DFT results

Q: What does DFT (LDA) give for Ir2Cu3Al3 [P3m1]?
A: The formation energy from the elements is -0.3 eV atom⁻¹.

Task: estimate the DFT-r2SCAN result for Y6Zn5Sn [Immm].
Answer: B$_0$ 66 GPa

Task: estimate the DFT-r2SCAN result for orthorhombic intermetallic LaIrZn [Pnma].
Answer: formation energy from the elements -0.7 eV atom⁻¹

Task: estimate the r²SCAN+U result for monoclinic Li$_4$FeTeO$_6$ [C2].
Answer: ⟨V$_{Bader}$⟩(Li) 3.1 Å3, ⟨V$_{Bader}$⟩(Fe) 9.3 Å3, ⟨V$_{Bader}$⟩(Te) 8.3 Å3 and ⟨V$_{Bader}$⟩(O) 14.0 Å3

Task: estimate the HSE06 with spin–orbit coupling result for electron carriers in triclinic NaCa$_2$Si$_3$O$_8$(OH) [P$\bar{1}$].
Answer: maximum S²σ/τ at 300 K 2.9 ×10¹⁰ W/(m K² s), maximum S²σ/τ at 600 K 8.0 ×10¹⁰ W/(m K² s) and maximum S²σ/τ at 900 K 14 ×10¹⁰ W/(m K² s)

Task: estimate the DFT-r2SCAN result for orthorhombic Rb$_2$O$_2$H$_2$SeCl$_4$ [Cmc2$_1$].
Answer: hole effective mass along b 1.5 m₀, effective hole mass parallel to a 1.6 m₀ and m$_h$* (∥ c) 9.2 m₀

Task: estimate the r²SCAN with HSE06 band edges result for the O self-interstitial (O$_{\mathrm{i}}$) in natrotantite (Na$_2$Ta$_4$O$_{11}$) (remark: further charges may be stable).
Answer: zero-phonon energy for hole capture at a centre of charge -1 2.72 eV

Task: estimate the r²SCAN+U and HSE06 result for monoclinic magnesium manganese oxide (MgMn$_4$O$_8$) [Pc] (remark: signs depend on the cell's orientation).
Answer: piezoelectric strain coefficient d$_{31}$ 1.0 pC/N, piezoelectric strain coefficient d$_{32}$ -0.8 pC/N, piezoelectric strain coefficient d$_{33}$ -0.2 pC/N and piezoelectric strain coefficient d$_{35}$ 0.5 pC/N

Task: estimate the r²SCAN+rVV10 result for a neutral vacant Sb site (Va$_{\mathrm{Sb}}$) in cubic indium gallium antimonide (InGa$_3$Sb$_4$) [P$\bar{4}$3m] (in the antimony-rich limit).
Answer: formation energy E$_f$ 2.7 eV

Q: What does r²SCAN+rVV10 give for a Pb$_2$ZrTiO$_6$(100) [perovskite (110)]/ZnCN$_2$(100) junction?
A: The minimum distance across the interface d$_{min}$ is 1.92 Å.

Q: What does DFT-r2SCAN give for tetragonal intermetallic Sc$_6$HfAl [P4/mmm]?
A: The hafnium electric field gradient (V$_{zz}$) is -1.75 ×10²¹ V/m², the η$_Q$(Hf) is 0.95, the absolute value of the nuclear quadrupole coupling constant of hafnium is 143 MHz, the highest Hf NQR frequency is 27.6 MHz, the aluminum electric field gradient (V$_{zz}$) is -1.07 ×10²¹ V/m² and the η$_Q$(Al) is 0.15.

Task: estimate the r²SCAN+rVV10 result for monoclinic copper gallium titanium telluride (CuGaTiTe$_3$) [P2$_1$/m].
Answer: V/N 25 A^3/atom